Simulation summary

compound	space group	theory	remark	result
boron carbide (B13C2)	-	PET-OMAD-S (machine-learned potential)	-	conventional cell volume (hexagonal axes, 45 atoms) 332.0 Å³
Sr4Al6O13	I-43m	rigid-ion Morse (force field)	-	conventional cell volume 744.9 Å³; number of atoms in the cell 46; volume per atom 16.19 Å³
Fe	Fm-3m	r2SCAN meta-GGA	doubtful	conventional cell volume (4 atoms) 39.69 Å³; volume per atom 9.924 Å³
TiO(SeO3)	Pnma	r2SCAN+D4	-	conventional cell volume 319.0 Å³; number of formula units Z 4
Zr4C2PSe	P-6m2	DFT (PBEsol)	-	conventional cell volume 125.4 Å³; number of formula units Z 1
NiMgGa	Amm2	PET-OMat-S (machine-learned potential)	-	conventional cell volume 199.9 Å³; number of formula units Z 4
TiVSi2	Immm	DFT (PBEsol)	-	conventional cell volume (Z = 2) 107.3 Å³; volume per atom 13.41 Å³
MnTi2PbO6	R3	DFT (PBEsol)	-	conventional cell volume (hexagonal axes, Z = 3) 344.8 Å³; volume per atom 11.49 Å³
ScInSi2Te6	R3	r2SCAN meta-GGA	-	conventional cell volume (hexagonal axes) 980.7 Å³; number of formula units Z 3
Nb4Sn4BiSb3	I4mm	DFT (PBEsol)	-	conventional cell volume 518.7 Å³; number of atoms in the cell 24
RuPo2	Pa-3	r2SCAN+rVV10	-	conventional cell volume (12 atoms) 295.3 Å³
LuFe2O4	R-3m	DFT (PBEsol)	-	conventional cell volume (hexagonal axes) 247.0 Å³; number of formula units Z 3
NiCuAl	F-43m	PET-OMat-S (machine-learned potential)	-	conventional cell volume 172.0 Å³; number of formula units Z 4
Ga3Al2As4Sb	R3m	DFT (PBEsol)	-	conventional cell volume (hexagonal axes) 718.2 Å³; number of formula units Z 3; volume per atom 23.94 Å³
HgBe2S2Se	R3m	PET-OMAD-S (machine-learned potential)	-	conventional cell volume (hexagonal axes, Z = 3) 326.0 Å³
Y6SiC2I6	C2/m	rev-vdW-DF2	-	conventional cell volume 850.9 Å³; number of formula units Z 2